Simulation summary

Measurements on C (Fd-3m) find a zone-centre TO phonon of 1333 cm⁻¹ (diamond, natural diamond, Raman) and a zone-centre LO phonon of 39.9 THz (diamond, 300 K, degenerate TO/LO mode, Raman spectroscopy). When C (Fd-3m) is calculated with GGA-PBE, the TO phonon frequency at Γ is 1290 cm-1 and the LO phonon frequency at Γ is 1290 cm-1.